Simulation summary

* Ba3Bi4O12 (Im-3m), (100) surface: DFT (r2SCAN) surface energy 0.73 J/m²
* CaMgSn (P6₃mc): PBEsol+SOC density of states within about 0.2 eV of the Fermi level 0.149 states/eV per atom
* CuMg₆Pt₅ (P2/m): DFT (r2SCAN) colour CIELAB (L*) 84, colour CIELAB (a*) 2, colour CIELAB (b*) 1, colour CIELAB (C*) 2
* MoRu₂Si (P4/mmm): r2SCAN+rVV10 (remark: doubtful: it includes the strain energy of another functional's geometry) energy of formation -0.37 eV per atom
* BeS₂Zn (P4̄m2): DFT (PBEsol) elastic Debye temperature 476.5 K
* Hf₃N₈Zr₅ (R3̄m): DFT (r2SCAN) interband ε2 (0.5 eV) 86, interband ε2 (0.75 eV) 20, interband ε2 (1 eV) 8.0, interband ε2 (1.25 eV) 4.1, interband ε2 (1.5 eV) 2.3, interband ε2 (2 eV) 1.1
* C₂Hf₄SZn (P6̄m2): DFT (r2SCAN) states at the Fermi level 0.39 per eV per atom
* As₃YZn₃ (Ama2): DFT (r2SCAN) hole mass (along b) 0.18 m_e, hole mass (along c) 0.49 m_e, hole mass (along a) 1.0 m_e
* Mo₄NbV₅ (P4/mmm): DFT (r2SCAN) volume 14.6 Å³ per atom
* C₂Cr₃Ga₂Nb (P3m1): DFT (r2SCAN) states at the Fermi level 0.26 per eV per atom
* PSbTi₂ (P6₃/mmc): DFT (r2SCAN) highest phonon energy 50 meV
* SeZr₂ (P6₃/mmc): r2SCAN with the coupling to phonons Sommerfeld coefficient γ in r2SCAN, with any correction for spin-orbit coupling 4.65 mJ/(mol K²)
* Sb₂Sc₄SeTe (P2/m): DFT (r2SCAN) reflectance (450 nm) 36 %, reflectance (550 nm) 34 %, reflectance (633 nm) 34 %, reflectance (650 nm) 34 %
* Ge₂O₆Ti (P3̄1m): MACE-MPA-0 (machine-learned potential) lowest optical phonon at the zone centre (negative if imaginary) 144.4 cm⁻¹
* AgNbPd (I4mm), on the lattice of ZrPdAg: DFT (PBEsol) (remark: doubtful: the average over energy may be far from the value at the Fermi level itself, and can even change the other way) density of states within about 0.2 eV of the Fermi level 0.657 states/eV per atom
* Ge₂Ru₃Ta₂ (R3m): DFT (r2SCAN) energy above hull 0.0 meV/atom, cohesive energy 6.55 eV/atom, density 12.16 g/cm³, formation energy with spin-orbit coupling -0.470 eV/atom